L12-ordered CrPt$_3$, (110) in-plane biaxial strain of +0.75% by PBEsol -> D(E) averaged from about 0.2 eV below to about 0.2 eV above E$_F$ 1.199 states/eV per atom, ⟨v$_F$⟩ 2.948 10⁵ m/s, spin polarization P close to the Fermi level 58.24 %, highest spin moment of any atom 2.698 Bohr magnetons, energy relative to the unstrained structure 2.363 meV/atom, mean in-plane stress (negative in compression) 3.448 GPa; vs measured: unstrained CrPt3 (Pm-3m): ordered moment = 2.22 μB (for Cr, 300 K, ordered alloy)
WS$_2$(0001)/B$_6$O(0001) interface by r2SCAN+rVV10 -> interfacial work of separation 0.404 J m⁻², minimum atom–atom distance between film and substrate 2.43 Å, interfacial dipole -0.0460 eV
MgPd$_2$Ag [Fm-3m, No. 225] by optB88-vdW (remark: without LO-TO splitting) -> highest phonon wavenumber at q = 0 (without LO–TO splitting) 246 cm⁻¹
disilicon dinitride oxide, diffusion of interstitial P, orthorhombic, q=-1 by RPA+ on HSE06's orbitals (remark: this method missed its lab check) -> migration energy E$_m$ parallel to [0 0 1] 1.28 eV
LaRuGa$_2$ [Pnma, No. 62] by r²SCAN -> ε″ (interband, 0.5 eV) 24, ε″ (interband, 0.75 eV) 34, ε″ (interband, 1 eV) 29, ε″ (interband, 1.25 eV) 24, ε″ (interband, 1.5 eV) 22, ε″ (interband, 2 eV) 23
dimanganese silicate [R-3, No. 148] by r²SCAN -> modulus of rigidity (G) 20 GPa, elastic modulus (E) 58 GPa; vs measured: Mn2SiO4 (olivine, Pnma): shear modulus = 54 GPa (single crystal, 298 K, isotropic average)
1T'-MoTe$_2$(001)/Sc$_5$Si$_3$(10-11) interface by r2SCAN+rVV10 -> interfacial work of separation 1.38 J m⁻², minimum atom–atom distance between film and substrate 2.63 Å, contact potential difference 1.37 eV
KAs$_4$N$_3$O$_6$ [P6/mmm, No. 191] by r2SCAN+rVV10 -> volume per atom 15.6 Å³ per atom
CaAgIn$_4$ [Cmcm, No. 63] by r²SCAN -> unscreened intraband plasma energy 4.65 eV, lowest unscreened intraband plasma energy over electric-field directions 4.01 eV, lowest plasmon energy 11.15 eV, plasmonic figure of merit −ε′/ε″ at 633 nm 0.74, solar absorptance of an opaque sample 26 %, light transmittance τ$_v$ of a 10 nm layer 17 %
manganese mononitride [I4/mmm, No. 139], $\mathrm{O_{N}}$ defect, substituted fraction x = 1/16 by PBEsol+DMFT -> maximum dynamically screened moment of a d shell in the paramagnetic state 3.533 Bohr magnetons, maximum short-time (τ = 0) d-shell moment 3.751 Bohr magnetons
Ni$_3$Ir$_2$(0001) surface [R-3m, No. 166], Ni-terminated, with Ni beneath by r²SCAN -> vacuum work function 4.52 eV
Hf2TiSe6 [C2/m] by HSE06+D3 -> theoretical E$_{gap}$ 0.67 eV